DFT results

According to RPBE against the same structure, MgPt [P2$_{1}$3, cubic] (compare: structure) has an energy in RPBE above the lower structure in its try's report of 142 meV per atom.